Computed values

Calculations on Ti5FeRu4 (P4/mmm) with DFT (r2SCAN) yield a bare plasma frequency ωpl of 3.42 eV, an RMS Fermi velocity of 5.02 ×10⁵ m/s, a ρ0λ product of 22.6 ×10⁻¹⁶ Ω m², a smallest principal plasma frequency of 2.44 eV, a max. plasma freq. of 3.81 eV and a best-axis ρλ of 18.7 ×10⁻¹⁶ Ω m².

With DFT (r2SCAN), we obtain for Rh5Sr6O15 (R32, rhombohedral) a net spin moment of 0.0 μ_B/atom.

With r2SCAN with spin–orbit coupling, we obtain for Pd14NiFe (Amm2, orthorhombic) a magnetic hardness parameter of 1.23, a theoretical maximum energy product of 42 kJ/m³ and a μ₀M_spin of 0.46 T.

Calculations on C on Al's site in amorphous Zr2Al2O7 (mean over sites) with DFT (r2SCAN) (remark: the same calculation in HSE06 failed its lab check; a learned potential made the glass) yield a (+/0) CTL above the VBM of 3.58 eV, an acceptor ionization energy (0/−) of 2.34 eV and a (+/−) CTL above the VBM of 2.96 eV.

Calculations on UTlK2Cl6 (C2/m, monoclinic) with r2SCAN+U yield a 3p orbital population per K atom (occupied states) of 6.0, a centroid of the occupied K 3p PDOS (E_VBM = 0) of -14.67 eV, a 6s orbital population per Tl atom (occupied states) of 1.9, a centroid of the occupied Tl 6s PDOS (E_VBM = 0) of -5.28 eV, a 6p orbital population per Tl atom (occupied states) of 0.7 and a 6d orbital population per U atom (occupied states) of 1.7.

Calculations on C6H8AgIN2 (P-1, triclinic) with r2SCAN and r2SCAN+rVV10 yield a static εr of 4.

With DFT (r2SCAN), we obtain for YCrPoO6 (P-31c) a magnitude of the Cr spin magnetic moment with spin-orbit coupling of 2.12 μ_B.

With r2SCAN+rVV10, we obtain for amorphous lanthanum zirconium oxynitride (Zr/(La+Zr) = 0.4, N/(N+O) = 0.1) (remark: a learned potential made the glass; this method failed its lab check; its conductivities tend to be low) a thermal conductivity (Allen-Feldman, 100 K) of 0.421 W m⁻¹ K⁻¹, a thermal conductivity (Allen-Feldman, 150 K) of 0.567 W m⁻¹ K⁻¹, a thermal conductivity (Allen-Feldman, 200 K) of 0.666 W m⁻¹ K⁻¹, a thermal conductivity (Allen-Feldman, 250 K) of 0.732 W m⁻¹ K⁻¹, a thermal conductivity (Allen-Feldman, 400 K) of 0.828 W m⁻¹ K⁻¹ and a thermal conductivity (Allen-Feldman, 500 K) of 0.856 W m⁻¹ K⁻¹.

With hybrid DFT (HSE06), we obtain for Cd2OSe (I-42d) a heat of formation of -0.8 eV per atom.

With DFT (r2SCAN), we obtain for Ti4ZrSr5O15 (Cmmm, orthorhombic) an energy above the convex hull of 22 meV atom⁻¹, an atomisation energy per atom of 6.50 eV per atom and a crystallographic density Dx of 5.15 g/cm^3.

With DFT (r2SCAN), we obtain for Zn17AgY (R3m, rhombohedral) a wavelength of the reflectance dip of 610 nm and a reflectance at the dip of 67 %.

Calculations on ZnAuZr2 (I4/mmm, tetragonal) with vdW-DF3-opt2 yield a density of states within about 0.4 eV of the Fermi energy of 0.970 states/eV per atom.

Calculations on Pt4CaSb2 (P4_2/mnm, tetragonal) with DFT (r2SCAN) yield a bare plasma frequency ωpl of 3.53 eV, an RMS Fermi velocity of 4.76 ×10⁵ m/s, a ρ0λ product of 20.6 ×10⁻¹⁶ Ω m², a smallest principal plasma frequency of 3.32 eV, a max. plasma freq. of 3.90 eV and a best-axis ρλ of 18.5 ×10⁻¹⁶ Ω m².

Calculations on Mn2SCl2 (P-3m1, trigonal) with r2SCAN+rVV10 yield an energy above the convex hull of 10 meV atom⁻¹, an atomisation energy per atom of 3.96 eV per atom and a crystallographic density Dx of 3.48 g/cm^3.

With hybrid DFT (HSE06), we obtain for InZnY2 (Fm-3m, cubic) a calculated band gap of 0.0 eV.

Calculations on C38H38O2 (P-1, triclinic) with r2SCAN+rVV10 yield an energy above the convex hull of 149 meV atom⁻¹, an atomisation energy per atom of 5.04 eV per atom and a crystallographic density Dx of 1.30 g/cm^3.

Calculations on NbFe2 (Fd-3m) with DFT (r2SCAN) yield an elastic stiffness constant C11 of 281 GPa, an elastic stiffness constant C12 of 127 GPa and an elastic stiffness constant C44 of 100 GPa.

With r2SCAN+rVV10, we obtain for Zn2TlCsCl8 (R-3, rhombohedral) a Cs-site Vzz of 5.29 ×10²¹ V/m², an electric field gradient asymmetry η at the cesium nucleus of 0.00, a Cs quadrupolar coupling constant CQ (absolute value) of 0.439 MHz, a position of the highest-frequency peak in the cesium NQR spectrum of 0.094 MHz, a Tl-site Vzz of -0.77 ×10²¹ V/m² and an electric field gradient asymmetry η at the thallium nucleus of 0.00.

With r2SCAN+rVV10 with HSE06 band edges, we obtain for the H-phase Ti2AlN(0001)/orthorhombic K2SO4(100) interface (remark: this method failed a lab check: a barrier's change between two metals on one substrate) an n-type Schottky barrier height of 2.68 eV and a p-type Schottky barrier height of 4.90 eV.

With r2SCAN+U, we obtain for CrAlSbO6 (P4_2nm, tetragonal) an electron DOS mass mde of 9.6 m_0, a 300 K effective density of conduction-band states NC of 7.5e+20 cm⁻³, an energy difference from the first conduction band to the next with the same spin of 0.00 eV, a mh* of 2.0 m_0, a hole DOS effective mass of 1.8 m_0 and a NV (300 K) of 5.8e+19 cm⁻³.

With DFT (r2SCAN), we obtain for MoNa3H8 (I-42m, tetragonal) a mh (∥ ab) of 16 m_0 and a hole effective mass along c of 24 m_0.

Calculations on Y2AgSn (P21/m) with DFT (r2SCAN) yield a bare plasma frequency ωpl of 2.18 eV, an RMS Fermi velocity of 3.42 ×10⁵ m/s, a ρ0λ product of 38.6 ×10⁻¹⁶ Ω m², a smallest principal plasma frequency of 1.97 eV, a max. plasma freq. of 2.49 eV and a best-axis ρλ of 28.2 ×10⁻¹⁶ Ω m².

Calculations on electrons in GaAl7N8 (Cm) with HSE06 with spin–orbit coupling yield a Seebeck coefficient α for a doping density of 1e+18/cm³ at 900 K of -482 μV/K, a Seebeck coefficient α for a doping density of 1e+19/cm³ at 900 K of -287 μV/K and a Seebeck coefficient α for a doping density of 1e+20/cm³ at 900 K of -117 μV/K.

With r2SCAN+rVV10, we obtain for PdK2BrCl3 (Amm2, orthorhombic) a vibrational free energy F_vib at T = 50 K of 26 meV atom⁻¹, a vibrational free energy F_vib at T = 100 K of 20 meV atom⁻¹, a vibrational free energy F_vib at T = 200 K of -4 meV atom⁻¹, a vibrational free energy F_vib at T = 298 K of -40 meV atom⁻¹, a vibrational free energy F_vib at T = 600 K of -192 meV atom⁻¹ and a vibrational free energy F_vib at T = 1000 K of -453 meV atom⁻¹.

Calculations on InY (Pnma, orthorhombic) with DFT (r2SCAN) yield an imaginary part of the interband dielectric function at 3 eV of 12 and an imaginary part of the interband dielectric function at 5 eV of 6.1.

Calculations on a hydrogen interstitial defect (H_i) in AlGa3N4 (Cm, monoclinic) (Δμ at the growth limit of lowest defect ΔHf) with r2SCAN with HSE06 band edges yield a defect formation energy with EF halfway between the VBM and CBM of 2.03 eV.

With DFT (r2SCAN), we obtain for caesium aluminium sulfate (P-3m1, trigonal) an average Bader volume of Cs of 35.6 Å3, an average Bader volume of Al of 3.1 Å3, an average Bader volume of S of 3.4 Å3 and an average Bader volume of O of 15.8 Å3.

Calculations on CaNiTiP3O12 (R3c, rhombohedral) with r2SCAN+U yield a heat of formation of -2.6 eV per atom.

With linear response in r2SCAN, we obtain for Ti3S4 (P6_3/m, hexagonal) (spin-orbit: if heavy) an electron-phonon interaction constant λ of 0.22.

Calculations on Ga5As3S3 (Pmm2) with r2SCAN shifted to the HSE06 gap yield a long-wavelength limit of the optical refractive index n∞ of 2.78, an ε_inf of 7.74, an index of refraction n for 589 nm light of 3.10, an optical anisotropy Δn in the long-wavelength limit of 0.010, a Δn(589 nm) of 0.034 and an optical absorption edge at 1 μm⁻¹ (direct transitions only) of 2.06 eV.

With r2SCAN+rVV10, we obtain for Np3PbK3S8 (R-3m, rhombohedral) a bare plasma frequency ωpl of 0.54 eV, an RMS Fermi velocity of 1.04 ×10⁵ m/s, a ρ0λ product of 191 ×10⁻¹⁶ Ω m², a smallest principal plasma frequency of 0.05 eV, a max. plasma freq. of 0.66 eV and a best-axis ρλ of 128 ×10⁻¹⁶ Ω m².

With r2SCAN+rVV10, we obtain for amorphous Se0.4Ge0.28Si0.24As0.08 (remark: a learned potential made the glass; this method failed its lab check; its conductivities tend to be low) an Allen-Feldman thermal conductivity at 300 K of 0.206 W m⁻¹ K⁻¹ and a Dth at 300 K of 0.142 mm²/s.